At the r2SCAN level, Hf<sub>3</sub>Ni<sub>7</sub> (space group P-1) shows an E<sub>hull</sub> of 39 meV per atom, an atomisation energy per atom of 5.63 eV/atom, a total DOS at the Fermi energy of 0.60 per eV per atom, a Sommerfeld parameter γ from the bare DOS at E<sub>F</sub> of 14.2 mJ/(mol K²), a crystal density of 11.82 g cm⁻³ and an E<sub>form</sub> (SOC) of -0.469 eV/atom.
According to r2SCAN, Ca<sub>2</sub>Pd<sub>4</sub>Sn<sub>3</sub>Sb (space group P-4m2) has an E<sub>hull</sub> of 65 meV per atom, an atomisation energy per atom of 3.98 eV/atom, a total DOS at the Fermi energy of 0.42 per eV per atom, a Sommerfeld parameter γ from the bare DOS at E<sub>F</sub> of 9.9 mJ/(mol K²), a crystal density of 7.25 g cm⁻³ and an E<sub>form</sub> (SOC) of -0.688 eV/atom.
According to r2SCAN, Ca3Ni2As3 (space group Cmcm) has an E<sub>hull</sub> of 58 meV per atom, an atomisation energy per atom of 3.97 eV/atom, a total DOS at the Fermi energy of 0.46 per eV per atom, a Sommerfeld parameter γ from the bare DOS at E<sub>F</sub> of 8.72 mJ/(mol K²) and a crystal density of 4.88 g cm⁻³.
At the r2SCAN level, La6FeGe2 (space group P-62m) shows an E<sub>hull</sub> of 51 meV per atom, an atomisation energy per atom of 4.47 eV/atom, a total DOS at the Fermi energy of 0.75 per eV per atom, a Sommerfeld parameter γ from the bare DOS at E<sub>F</sub> of 15.84 mJ/(mol K²) and a crystal density of 6.62 g cm⁻³.
According to r2SCAN, Ba<sub>5</sub>CaGa<sub>4</sub> (space group C2/m) has an E<sub>hull</sub> of 57 meV per atom, an atomisation energy per atom of 2.72 eV/atom, a total DOS at the Fermi energy of 0.28 per eV per atom, a Sommerfeld parameter γ from the bare DOS at E<sub>F</sub> of 6.6 mJ/(mol K²) and a crystal density of 4.11 g cm⁻³.
At the r2SCAN level, HfVInC (space group P-6m2) shows an E<sub>hull</sub> of 76 meV per atom, an atomisation energy per atom of 5.82 eV/atom, a total DOS at the Fermi energy of 0.33 per eV per atom, a Sommerfeld parameter γ from the bare DOS at E<sub>F</sub> of 3.08 mJ/(mol K²), a crystal density of 9.52 g cm⁻³ and an E<sub>form</sub> (SOC) of -0.565 eV/atom.
According to r2SCAN, Ta<sub>5</sub>W<sub>2</sub> (space group R-3m) has an E<sub>hull</sub> of 5 meV per atom, an atomisation energy per atom of 8.02 eV/atom, a total DOS at the Fermi energy of 0.94 per eV per atom, a Sommerfeld parameter γ from the bare DOS at E<sub>F</sub> of 15.47 mJ/(mol K²), a crystal density of 17.41 g cm⁻³ and an E<sub>form</sub> (SOC) of -0.061 eV/atom.
According to r2SCAN, Ba<sub>5</sub>Mg (space group C2/m) has an E<sub>hull</sub> of 7 meV per atom, an atomisation energy per atom of 2.00 eV/atom, a total DOS at the Fermi energy of 0.94 per eV per atom, a Sommerfeld parameter γ from the bare DOS at E<sub>F</sub> of 13.32 mJ/(mol K²) and a crystal density of 3.34 g cm⁻³.